1. Ga₂Au₂Ca (space group No. 129): r²SCAN Au 5d orbital occupancy per atom 9.6, centre of gravity of the occupied Au 5d states with respect to the Fermi energy -5.22 eV, Ga 4s orbital occupancy per atom 1.4, centre of gravity of the occupied Ga 4s states with respect to the Fermi energy -6.53 eV, Ga 4p orbital occupancy per atom 2.6, centre of gravity of the occupied Ga 4p states with respect to the Fermi energy -3.22 eV
2. MoIn₂O₆ (101) surface (space group No. 136), InO-terminated, with O beneath, from the bulk band edges: HSE06 VBM depth below vacuum 8.23 eV
3. Sc₇CBr₁₂ (4-3-11) surface (space group No. 146), terminated by Br (out of ScBr), with Br, ScBr (out of Sc₂Br), Br, Sc (out of ScBr), Sc (out of Sc₂Br), Br, Br, ScBr, C, Br, Sc (out of ScBr) and Br beneath, from the bulk band edges: r2SCAN+rVV10 VBM depth below vacuum 3.75 eV
4. diniobium carbide (space group No. 164): SCAN+rVV10 electronic density of states near the Fermi level (within about 0.4 eV) 0.420 states/eV per atom